Crystal  Symmetry  Theory  Result
AcRhTcO₆  #149  r²SCAN  Tc–O nearest-neighbor distance 1.93 Å; Rh–O nearest-neighbor distance 2.00 Å; Ac–O nearest-neighbor distance 2.54 Å
RhCu2  I4/mmm  PET-OMat-S (machine-learned potential)  ΔH_f 0.07 eV atom⁻¹